First-principles data

Compound & Space group & Functional & Slope of Eg versus pressure [meV/GPa] & Calculated dE_g/d ln V [eV] & Calculated volume deformation potential of the minimum direct band gap [eV] & Bulk modulus B [GPa] \\
\hline
ScAgCaTe3 & C2/m & r2SCAN+rVV10 & -47.8 & 2.34 & 1.76 & 48.9 \\
yttrium orthotantalate (YTaO4) & P21/c & r2SCAN & 15.0 & -2.82 & -2.82 & 188 \\